DFT results

With r²SCAN+U, we obtain for BaFeF6 (C2/m, monoclinic) a unit cell volume (Z = 2) of 224.3 Å³ and a volume per atom of 14.02 Å³. With DFT (r2SCAN), we obtain for Rh2Pt6Cu (C2/m) a unit cell volume of 263.3 Å³ and a number of atoms in the cell of 18.